First-principles data

[HSE06] Ti3Mg2 (R-3m) (remark: another spin order may be lower): total spin moment per formula unit = 2.44 μB
[r²SCAN] Y2CoPt3Si4 (P-4m2) (remark: other calculations of this phase find no net moment): total spin moment per formula unit = 1.03 μB
[r²SCAN] Sc₆MnGeN (F-43m, cubic) (remark: another spin order may be lower): total spin moment per formula unit = 2.35 μB
[WC] Cs₂CoF₆ (cesium hexafluorocobaltate(IV)) (Fm-3m, cubic): total spin moment per formula unit = 1.00 μB